Calculated properties

| crystal | symmetry | theory | remark | result |
|---|---|---|---|---|
| ZrV5N6 | P-3m1 | r2SCAN | - | volume of the conventional unit cell 110.0 Å³; number of atoms in the cell 12 |
| ZnGeP2 | Aem2 | PBEsol | - | cell volume (Z = 8) 633.0 Å³; volume per atom 19.78 Å³ |
| trigonal Mg3Cd3Se2Te4 | P3m1, trigonal | LDA | - | unit cell volume 371.6 Å³; number of formula units Z 1 |
| orthorhombic Hf2TiCN2 | Imm2, orthorhombic | PBE | - | unit cell volume 136.0 Å³; number of atoms in the cell 12 |
| monoclinic Mn16SnGe | C2/m, monoclinic | HSEsol | - | cell volume (36 atoms) 385.8 Å³; volume per atom 10.72 Å³ |
| monoclinic NbMo5 | C2/m, monoclinic | r2SCAN | - | cell volume 191.9 Å³; number of atoms in the cell 12 |
| Ni4TiZrSi4 | Cmmm | optB88-vdW | - | unit cell volume 271.5 Å³; number of formula units Z 2; volume per atom 13.57 Å³ |
| triclinic MgCoO(PO4) | P-1, triclinic | r²SCAN+U | - | volume of the conventional unit cell (16 atoms) 173.8 Å³ |
| B2 CoAl | Pm-3m | PBE | - | volume of the unit cell (Z = 1) 23.32 Å³; volume per atom 11.66 Å³ |
| monoclinic Ta2AsPO10 | C2, monoclinic | PBE | - | conventional cell volume (28 atoms) 379.9 Å³ |
| monoclinic IrCo2NiGe4 | Pm, monoclinic | MACE-MPA-0 (machine-learned potential) | - | volume of the conventional unit cell 112.8 Å³; number of formula units Z 1 |
| cubic Ag2CoSn | Fm-3m, cubic | AM05 | - | unit cell volume 261.1 Å³; number of atoms in the cell 16 |
| cubic NaBiSe2 | Fd-3m, cubic | PBE | - | cell volume 1761 Å³; number of atoms in the cell 64; volume per atom 27.52 Å³ |
| trigonal In2Al4N5As | P3m1, trigonal | PET-OMat-S (machine-learned potential) | - | unit cell volume (12 atoms) 168.6 Å³ |
| orthorhombic Y2InN3 | Pmmm, orthorhombic | PBEsol | - | volume of the conventional unit cell 165.6 Å³; number of formula units Z 2; volume per atom 13.80 Å³ |
| SiC | Pmma | PBE | - | unit-cell volume (Z = 2) 42.93 Å³ |
| AgAlSnS4 | I-4 | r²SCAN+rVV10 | - | unit cell volume (Z = 2) 329.8 Å³ |
| orthorhombic Sr2SnS5 | P2_12_12, orthorhombic | r2SCAN | - | cell volume V 1548 Å³; number of formula units Z 8 |
| hexagonal Ba2SrAu6 | P6/mmm, hexagonal | r2SCAN | - | cell volume 247.2 Å³; number of formula units Z 1 |
| orthorhombic BaLaCrO4 | Cmcm, orthorhombic | PBE+U | - | unit cell volume 405.7 Å³; number of formula units Z 4 |
| cubic Cr4CoGaS8 | F-43m, cubic | PBEsol | doubtful | cell volume (Z = 4) 915.1 Å³ |
| triclinic AlNb2O2(PO4)3 | P1, triclinic | r2SCAN | - | volume of the unit cell 321.2 Å³; number of atoms in the cell 20; volume per atom 16.06 Å³ |
| tetragonal FeGa2O4 | I4_1/amd, tetragonal | r²SCAN+rVV10 | - | unit cell volume 291.8 Å³; number of atoms in the cell 28; volume per atom 10.42 Å³ |
| triclinic CaMnO(SeO3) | P1, triclinic | r²SCAN+U | - | volume of the conventional unit cell 873.8 Å³; number of atoms in the cell 63 |
| orthorhombic Gd2CuO4 | Cmce, orthorhombic | r2SCAN | - | unit cell volume 360.6 Å³; number of formula units Z 4; volume per atom 12.88 Å³ |
| rhombohedral Ca2PCl | R-3m, rhombohedral | r²SCAN+rVV10 | - | unit-cell volume (hexagonal axes) 300.4 Å³; number of formula units Z 3; volume per atom 25.03 Å³ |
| trigonal In5GaN6 | P3m1, trigonal | GFN1-xTB (tight binding) | - | unit cell volume 198.6 Å³; number of formula units Z 1; volume per atom 16.55 Å³ |
| orthorhombic S | Pnnm, orthorhombic | r²SCAN+D3(BJ) | - | conventional cell volume 612.8 Å³; number of atoms in the cell 24; volume per atom 25.53 Å³ |
| Pb2FeHgO4 | P4/mmm | PBEsol | - | unit cell volume 133.6 Å³; number of formula units Z 1 |
| tetragonal MgCd2Hg2Se5 | I-4m2, tetragonal | HSE06 | - | unit-cell volume 573.3 Å³; number of atoms in the cell 20 |
| monoclinic HfTiNbVN4 | P2/m, monoclinic | PET-OMat-S (machine-learned potential) | - | unit cell volume 83.55 Å³; number of formula units Z 1 |
| KNaF2 | R-3m | LDA | - | unit-cell volume (hexagonal axes) 246.1 Å³; number of formula units Z 3 |